crystal, theory, result
cubic Cu3NbSe4(110) on an orthorhombic AlGaN2(100) [wurtzite (11-20)] substrate, r²SCAN+rVV10, closest atomic contact across the interface 1.93 Å
hexagonal WN(10-10) on a cubic Si(100) substrate, r²SCAN+rVV10, closest atomic contact across the interface 1.80 Å; interface dipole 0.387 eV